First-principles data

## SrAuPb$_{2}$Ge [I4mm, tetragonal]
r2SCAN results
density of states within about 0.2 eV of the Fermi energy: 0.363 states/eV per atom

## Zr2NbB6 [R-3m]
LAK results
density of states within about 0.2 eV of the Fermi energy: 0.195 states/eV per atom

## fcc Ag(100) contact on tetragonal SrHBr(001)
r2SCAN+rVV10 with HSE06 band edges results
remark: this method failed a lab check: a barrier's change between two metals on one substrate
E$_{c}$ − E$_{F}$ at the interface: 1.73 eV
E$_{F}$ − E$_{v}$ at the interface: 3.04 eV

## MgFe$_{4}$Ga$_{3}$ [R$\bar{3}$m, rhombohedral], at 8 gigapascals
optPBE-vdW results
density of states within about 0.2 eV of the Fermi energy: 1.116 states/eV per atom
spin polarization near the Fermi level: -63.80 %
largest atomic spin magnetic moment: 1.425 μ_B

## ZrNi$_{8}$ [I4/mmm, tetragonal], FM spin arrangement
r2SCAN results
cell length a: 7.613 Å
c: 3.592 Å
ρ: 8.946 g cm⁻³
mean nearest-neighbor separation: 2.443 Å

## SiC, diffusion of Si-site Ge via Si vacancies, 4H, neutral, unpaired electrons: 2
r2SCAN results
remark: this method missed its lab check
E$_{m}$ (at least along [2 1 0]): 4.68 eV

## Ruddlesden–Popper Sr$_{3}$Zr$_{2}$O$_{7}$ [Cmc2$_{1}$, orthorhombic]
HSE06 results
theoretical smallest direct band-gap energy E$_{g}$,dir: 5.39 eV
theoretical band gap including spin-orbit coupling: 5.34 eV
ρ: 5.24 g cm⁻³
formation energy ΔE$_{cp}$ relative to the most competing phases: 4 meV/atom

## Pt2ZnIn2 [P-3m1], at 8 GPa
HSEsol results
elastic stiffness coefficient c$_{33}$: 334.7 GPa
elastic stiffness coefficient c$_{44}$: 74.64 GPa
Poisson's ratio from the Hill-averaged bulk and shear moduli: 0.346
longitudinal sound speed in the polycrystalline material: 4.503 km s⁻¹
speed of sound (shear waves, polycrystal): 2.183 km s⁻¹
θ$_{D}$ from elastic constants: 282.9 K

## Ba$_{2}$AmTaO$_{6}$ [C2/m, monoclinic]
r2SCAN results
size of the spin moment per americium atom with spin-orbit interaction included: 5.17 μ_B
total spin magnetization with SOC: 5.84 μB per formula unit

## Y6IrSe5 [C2/m]
r2SCAN results
number of 4d electrons per yttrium atom in filled states: 2.1
number of 5d electrons per iridium atom in filled states: 7.9
iridium 5d band centre (filled states only, Fermi level at zero): -2.78 eV
number of 4p electrons per selenium atom in filled states: 4.7
selenium 4p band centre (filled states only, Fermi level at zero): -4.59 eV

## SiBi$_{4}$Se$_{7}$ [P$\bar{3}$m1, trigonal]
rVV10 results
cell volume per atom: 28.5 Å3/atom

## Sc$_{2}$FeGa [P4/mmm, tetragonal]
r2SCAN + SOC results
scandium orbital moment m$_{orb}$ for S ∥ c: -0.003 μ_B
orbital magnetic moment of scandium with spins along the a axis: -0.002 μ_B

## NaCuGaF$_{6}$ [C2/c, monoclinic]
r2SCAN+U results
electric field gradient V$_{zz}$ at Na: 0.50 ×10²¹ V/m²
electric field gradient asymmetry η at the sodium nucleus: 0.41
magnitude of the Na quadrupole coupling constant: 1.26 MHz
highest-frequency Na NQR line: 0.647 MHz
electric field gradient V$_{zz}$ at Cu: 29.9 ×10²¹ V/m²
electric field gradient asymmetry η at the copper nucleus: 0.07

## K2MgRuH6 [P-3m1]
r2SCAN results
rms displacement of H along c at 298 K: 0.164 Å
rms vibrational amplitude of hydrogen in a direction perpendicular to c at 298 K: 0.192 Å

## Zr3Pd2ZnAl3 [P-62m]
r2SCAN results
Re ε$_{r}$ at 633 nm wavelength: -2.5
imaginary part of the dielectric function at 633 nm: 22

## PdNi$_{5}$ [P$\bar{6}$2m, hexagonal]
EAM (force field) results
modulus of rigidity (Hill average): 61.42 GPa
isotropic Young's modulus in the Voigt–Reuss–Hill (VRH) scheme: 162.7 GPa
elastic stiffness coefficient c$_{11}$: 264.8 GPa
elastic stiffness coefficient c$_{12}$: 134.7 GPa
elastic stiffness coefficient c$_{13}$: 86.04 GPa
elastic stiffness coefficient c$_{33}$: 252.7 GPa

## Li$_{2}$RbPSe$_{4}$ [I$\bar{4}$2m, tetragonal]
PBEsol results
static dielectric constant: 8.0

## Sr$_{3}$Pt$_{4}$Ga$_{2}$ [C2/m, monoclinic]
r2SCAN results
mean Bader atomic volume of strontium: 18.2 Å3
mean Bader atomic volume of platinum: 29.1 Å3
mean Bader atomic volume of gallium: 16.3 Å3

## BaMg$_{2}$GeSi [I4mm, tetragonal]
r2SCAN results
formation energy from the elements: -0.48 eV/atom

## Cu2MgV2O8 [P21/c]
r2SCAN+U results
number of 3d electrons per copper atom in filled states: 9.1
mean energy of the filled copper 3d states measured from the valence band edge: -3.28 eV
number of 3d electrons per vanadium atom in filled states: 2.9
mean energy of the filled vanadium 3d states measured from the valence band edge: -3.41 eV
number of 2p electrons per oxygen atom in filled states: 5.0
mean energy of the filled oxygen 2p states measured from the valence band edge: -2.61 eV

## AgBi2S3Cl [P21/m]
r2SCAN results
F$_{vib}$(50 K): 24 meV/atom
F$_{vib}$(100 K): 17 meV/atom
F$_{vib}$(200 K): -10 meV/atom
F$_{vib}$(298 K): -47 meV/atom
F$_{vib}$(600 K): -207 meV/atom
F$_{vib}$(1000 K): -477 meV/atom

## Mg$_{5}$Sn$_{2}$Ge$_{2}$ [Cmce, orthorhombic]
r2SCAN results
formation energy from the elements: -0.17 eV/atom

## D03 LaMg$_{3}$(111) on tetragonal MgF$_{2}$(101), fit 2
r2SCAN+rVV10 results
minimum distance across the interface d$_{min}$: 2.50 Å
interfacial dipole shift: -0.176 eV

## Pb$_{4}$Zr$_{3}$TiO$_{12}$ [Cm, monoclinic], O-site vacancy (V$_{\mathrm{O}}$), on the 2a site, fractional coordinates 0.2, 0, 0.1
DD-RSH-CAM results
remark: further charges may be stable; The perfect crystal gains by a distortion that a defect or a carrier set off in another calculation, so it is probably unstable at 0 K, and these numbers are for the undistorted form
charge-state transition level (0/2+) referenced to the VBM: 3.23 eV
charge-state transition level (0/2+) under the CBM: 1.25 eV